Computed values

[B3LYP] monoclinic europium(III) tungstate (Eu2W3O12) (space group C2/c): calculated band-gap energy = 3.08 eV
[DFT-LDA] orthorhombic ScNiAl2 (space group Cmcm): calculated band-gap energy = 0.00 eV
[vdW-DF-cx] BaZrP2 (space group R-3m), (11-20) surface, 9.8 Å film: calculated band-gap energy = 0.00 eV
[DD-RSH-CAM] monoclinic LiCa6Mg4ScS12 (space group C2): calculated band-gap energy = 3.99 eV
[HSE] monoclinic RuHBr4 (space group C2/c): calculated band-gap energy = 1.82 eV
[HSE] trigonal PaPuVO6 (space group P-31c): calculated band-gap energy = 1.41 eV
[GGA-PBEsol] orthorhombic LaZn2 (space group Imma), (010) plane strained biaxially by +1.5%, remaining dimensions unchanged: calculated band-gap energy = 0.00 eV
[r²SCAN] Ag3ZnAl4 (space group Immm): calculated band-gap energy = 0.00 eV